- silver tantalum oxide AgTa3O8 (space group Ibam): r²SCAN shifted to the HSE06 gap direct absorption edge (α = 1 μm⁻¹) 3.84 eV, calculated onset energy in excess of the band gap E_g 0.13 eV, direct absorption edge (α = 10 μm⁻¹) 4.55 eV, absorption coefficient at 589 nm from direct transitions 0.00 per μm, photovoltaic efficiency limit of a 0.5 μm film from direct optical transitions 0.2 %
- thallium vanadium bromide Tl2V3Br8 (space group C2/m): r²SCAN+U+rVV10 shifted to the HSE06 gap direct absorption edge (α = 1 μm⁻¹) 3.66 eV, calculated onset energy in excess of the band gap E_g 0.27 eV, direct absorption edge (α = 10 μm⁻¹) 5.05 eV, absorption coefficient at 589 nm from direct transitions 0.00 per μm, photovoltaic efficiency limit of a 0.5 μm film from direct optical transitions 0.8 %
- tristrontium magnesium disilicate (space group P-3m1): r²SCAN shifted to the HSE06 gap direct absorption edge (α = 1 μm⁻¹) 6.83 eV, calculated onset energy in excess of the band gap E_g 0.25 eV, direct absorption edge (α = 10 μm⁻¹) 7.65 eV, absorption coefficient at 589 nm from direct transitions 0.00 per μm, photovoltaic efficiency limit of a 0.5 μm film from direct optical transitions 0.0 %
- C20H19ClN2O (space group P1): r²SCAN+rVV10 shifted to the HSE06 gap direct absorption edge (α = 1 μm⁻¹) 4.11 eV, calculated onset energy in excess of the band gap E_g 0.01 eV, direct absorption edge (α = 10 μm⁻¹) 4.20 eV, absorption coefficient at 589 nm from direct transitions 0.00 per μm, photovoltaic efficiency limit of a 0.5 μm film from direct optical transitions 0.0 %
- C18H28Cl2F10P2Pd (space group P-1): r²SCAN+rVV10 shifted to the HSE06 gap direct absorption edge (α = 1 μm⁻¹) 4.42 eV, calculated onset energy in excess of the band gap E_g 0.51 eV, direct absorption edge (α = 10 μm⁻¹) 4.45 eV, absorption coefficient at 589 nm from direct transitions 0.00 per μm, photovoltaic efficiency limit of a 0.5 μm film from direct optical transitions 0.0 %
- potassium strontium bismuth fluoride KSr2BiF8 (space group I4/mmm): r²SCAN shifted to the HSE06 gap direct absorption edge (α = 1 μm⁻¹) 7.14 eV, calculated onset energy in excess of the band gap E_g 0.08 eV, direct absorption edge (α = 10 μm⁻¹) 7.19 eV, absorption coefficient at 589 nm from direct transitions 0.00 per μm, photovoltaic efficiency limit of a 0.5 μm film from direct optical transitions 0.0 %
- Sr2Co(PO4)2 (space group P21/c): r²SCAN+U shifted to the HSE06 gap direct absorption edge (α = 1 μm⁻¹) 5.67 eV, calculated onset energy in excess of the band gap E_g 0.74 eV, direct absorption edge (α = 10 μm⁻¹) 7.13 eV, absorption coefficient at 589 nm from direct transitions 0.00 per μm, photovoltaic efficiency limit of a 0.5 μm film from direct optical transitions 0.0 %
- ScPaGe2O8 (space group I-4m2): r²SCAN shifted to the HSE06 gap + spin-orbit coupling direct absorption edge (α = 1 μm⁻¹) 4.83 eV, calculated onset energy in excess of the band gap E_g 0.09 eV, direct absorption edge (α = 10 μm⁻¹) 5.07 eV, absorption coefficient at 589 nm from direct transitions 0.00 per μm, photovoltaic efficiency limit of a 0.5 μm film from direct optical transitions 0.0 %
- magnesium tin bromide MgSn2Br6 (space group C2/m): r²SCAN+rVV10 shifted to the HSE06 gap direct absorption edge (α = 1 μm⁻¹) 3.40 eV, calculated onset energy in excess of the band gap E_g 0.13 eV, direct absorption edge (α = 10 μm⁻¹) 4.01 eV, absorption coefficient at 589 nm from direct transitions 0.00 per μm, photovoltaic efficiency limit of a 0.5 μm film from direct optical transitions 1.6 %
- C18H26N2O14S2 (space group P-1): r²SCAN+rVV10 shifted to the HSE06 gap direct absorption edge (α = 1 μm⁻¹) 4.18 eV, calculated onset energy in excess of the band gap E_g 0.07 eV, direct absorption edge (α = 10 μm⁻¹) 4.35 eV, absorption coefficient at 589 nm from direct transitions 0.00 per μm, photovoltaic efficiency limit of a 0.5 μm film from direct optical transitions 0.0 %
- barium dysprosium indium sulfide Ba3DyInS6 (space group R-3c): r²SCAN+rVV10 shifted to the HSE06 gap (remark: 4f levels left out) direct absorption edge (α = 1 μm⁻¹) 3.70 eV, calculated onset energy in excess of the band gap E_g 0.23 eV, direct absorption edge (α = 10 μm⁻¹) 3.82 eV, absorption coefficient at 589 nm from direct transitions 0.00 per μm, photovoltaic efficiency limit of a 0.5 μm film from direct optical transitions 0.5 %
- gadolinium bismuth fluoride GdBiF6 (space group Amm2): r²SCAN shifted to the HSE06 gap direct absorption edge (α = 1 μm⁻¹) 6.56 eV, calculated onset energy in excess of the band gap E_g 0.19 eV, direct absorption edge (α = 10 μm⁻¹) 7.03 eV, absorption coefficient at 589 nm from direct transitions 0.00 per μm, photovoltaic efficiency limit of a 0.5 μm film from direct optical transitions 0.0 %
- Cs2Rb2Sb2O5 (space group Cm): r²SCAN+rVV10 shifted to the HSE06 gap direct absorption edge (α = 1 μm⁻¹) 3.94 eV, calculated onset energy in excess of the band gap E_g 0.03 eV, direct absorption edge (α = 10 μm⁻¹) 4.06 eV, absorption coefficient at 589 nm from direct transitions 0.00 per μm, photovoltaic efficiency limit of a 0.5 μm film from direct optical transitions 0.1 %
- MgSc2F8 (space group C2/m): r²SCAN shifted to the HSE06 gap direct absorption edge (α = 1 μm⁻¹) 8.96 eV, calculated onset energy in excess of the band gap E_g 0.25 eV, direct absorption edge (α = 10 μm⁻¹) 9.04 eV, absorption coefficient at 589 nm from direct transitions 0.00 per μm, photovoltaic efficiency limit of a 0.5 μm film from direct optical transitions 0.0 %
- CaPb2O2Cl2 (space group C2/m): r²SCAN+rVV10 shifted to the HSE06 gap direct absorption edge (α = 1 μm⁻¹) 3.56 eV, calculated onset energy in excess of the band gap E_g 0.11 eV, direct absorption edge (α = 10 μm⁻¹) 4.77 eV, absorption coefficient at 589 nm from direct transitions 0.00 per μm, photovoltaic efficiency limit of a 0.5 μm film from direct optical transitions 1.0 %
- rubidium lanthanum zinc selenide RbLaZnSe3 (space group Cmcm): r²SCAN+rVV10 shifted to the HSE06 gap direct absorption edge (α = 1 μm⁻¹) 3.19 eV, calculated onset energy in excess of the band gap E_g 0.18 eV, direct absorption edge (α = 10 μm⁻¹) 3.75 eV, absorption coefficient at 589 nm from direct transitions 0.00 per μm, photovoltaic efficiency limit of a 0.5 μm film from direct optical transitions 3.0 %